Calculated properties

compound	symmetry	system	theory	remark	result	lab value
NiPtO4	P-3m1, no. 164	[0001] axis strained by -3%, remaining dimensions unchanged	optB88-vdW	doubtful: the gap is so narrow that the bands may be inverted	conduction-band effective mass 1.19 mₑ	-
MgNiRh2B	P4/mmm, no. 123	-	r2SCAN meta-GGA	-	bulk modulus B0 184 GPa	-
Cu2ZnSiTe2Se2	C2, no. 5	300 K	r2SCAN meta-GGA	-	κL 5.8 W/m·K; kL (no isotope scattering) 5.8 W/m·K; phonon thermal conductivity κph in grains of size 100 nm 2.7 W/m·K; lattice component of thermal diffusivity 3.5 mm²/s; volumetric specific heat at constant volume 1.64 MJ/(m³ K); specific-heat-weighted anharmonic phonon linewidth in percent of frequency 1.7	-
amorphous Ta61Ti39 oxide	-	-	r2SCAN+rVV10	a learned potential made the glass	Born effective charge averaged over O atoms -2.59 e; Born effective charge averaged over Ta atoms 6.43 e; Born effective charge averaged over Ti atoms 5.19 e	-
RbFe(SO4)2	P-3	-	GW (G0W0@r2SCAN)	-	computed band gap Eg 4.4 eV	-
ordered Pd3Ga0.5Al0.5	Cmmm, no. 65	-	r2SCAN meta-GGA	-	modulus of rigidity 59.8 GPa; Young's modulus E 161 GPa; Poisson's ratio 0.34; ρ 10.4 g/cm³; bulk modulus −V(∂P/∂V) 171 GPa; universal elastic anisotropy (AU) 0.38	-
Li2CaCeBr8	P-1	-	r2SCAN+rVV10	-	hole effective mass at 10° from [110] 2.4 mₑ; hole effective mass at 7° from [1−10] 5.4 mₑ; hole effective mass at 8° from the c* axis 13 mₑ	-
CoSi2 on Si(111), with segregated W	-	-	r2SCAN with HSE06 band edges	this method failed its lab check	n-SBH 0.21 eV; p-SBH 0.91 eV	-
LaCo2Si4	Pnma, no. 62	-	r2SCAN meta-GGA	-	V/N 15 Å³/atom	-
Tl2Ag2Se3S	C2, no. 5	-	r2SCAN+rVV10	-	average atomic basin volume of thallium from Bader analysis 26.1 Å3; average atomic basin volume of silver from Bader analysis 23.4 Å3; average atomic basin volume of selenium from Bader analysis 31.5 Å3; average atomic basin volume of sulfur from Bader analysis 27.4 Å3	-
SrMnRuGe2	I-4m2	-	r2SCAN meta-GGA	-	Mn 3d electron count per atom (filled states) 5.6; occupied Mn 3d band center relative to the Fermi level -2.86 eV; Ru 4d electron count per atom (filled states) 7.5; occupied Ru 4d band center relative to the Fermi level -2.21 eV; Ge 4s electron count per atom (filled states) 1.5; occupied Ge 4s band center relative to the Fermi level -8.85 eV	-
Sm2CdSb4(110) slab	P-4m2, no. 115	-	r2SCAN meta-GGA	-	work function Φ 4.5 eV	-
SmSnF7	P21/c	-	r2SCAN meta-GGA	-	stiffness coefficient c11 95.6 GPa; stiffness coefficient c12 23.9 GPa; stiffness coefficient c13 40.4 GPa; stiffness coefficient c22 62.5 GPa; stiffness coefficient c23 38.6 GPa; stiffness coefficient c33 96.7 GPa	-
Cs2Tl8Al10HfGe9O40	P1	-	HSE06 hybrid DFT	-	computed smallest valence-to-conduction band separation at the same k-point 4.91 eV; ρ 5.19 g/cm³; decomposition energy (negative if stable) 15 meV/atom	-
orthorhombic barium silicide	-	biaxial ε∥ = +0.8%, (010) plane	evGW@r2SCAN	-	computed band gap Eg 1.6 eV	unstrained BaSi2 (orthorhombic, BaSi2 type, Pnma): band gap 1.3 eV (300 K, indirect; one of two listed values)
antimony(III) bromide	P-1, no. 2	external pressure of 2 GPa	r2SCAN+D3(BJ)	-	softest optical mode frequency at q = 0 (negative if unstable) 45.29 cm⁻¹	-
La6GaSb2	-	(10-10) film, about 15 Å thick (on the ordered crystal's own axes), with Ce for the outermost La	DFT (PBEsol)	-	work function Φ 2.8 eV	-
Ag2AuVS4	I-42m	-	r2SCAN meta-GGA	-	shortest V–S distance 2.17 Å; shortest Au–S distance 2.50 Å; shortest Ag–S distance 2.52 Å	-
Ga4TiO8	C2/m, no. 12	-	DD-r2SCANH with spin-orbit coupling	-	minimum direct energy gap less the fundamental gap with the dielectric-dependent hybrid DD-r²SCANH 0.02 eV	-
Au2InSb	Pm	-	r2SCAN meta-GGA	-	main component Vzz of the EFG tensor at In -5.51 ×10²¹ V/m²; electric field gradient asymmetry η at the indium nucleus 0.14; magnitude of the In quadrupole coupling constant 103 MHz; In NQR frequency ν_NQR (highest line) 17.1 MHz; main component Vzz of the EFG tensor at Sb -1.28 ×10²¹ V/m²; electric field gradient asymmetry η at the antimony nucleus 0.67	-
Pt2ZnIn2	P-3m1, no. 164	-	r2SCAN meta-GGA	-	D(EF) 0.28 per eV per atom	-
Y8NTe4S3	R-3m, no. 166	-	r2SCAN meta-GGA	-	Fermi-level DOS projected onto Y 4d orbitals (per eV per Y atom) 0.43; Fermi-level DOS projected onto N 2p orbitals (per eV per N atom) 0.058; Fermi-level DOS projected onto Te 5s orbitals (per eV per Te atom) 0.006; Fermi-level DOS projected onto Te 5p orbitals (per eV per Te atom) 0.060; Fermi-level DOS projected onto S 3p orbitals (per eV per S atom) 0.034	-
Cu3GeSe2S2	Fmm2, no. 42	-	r2SCAN meta-GGA	-	stiffness coefficient c11 118 GPa; stiffness coefficient c12 44.6 GPa; stiffness coefficient c13 67.9 GPa; stiffness coefficient c22 129 GPa; stiffness coefficient c23 65.2 GPa; stiffness coefficient c33 107 GPa	-
Nb3Rh3Pd2	Pmmm, no. 47	-	r2SCAN meta-GGA	-	real permittivity ε′ at 633 nm -6.3; ε2 at 633 nm 39	-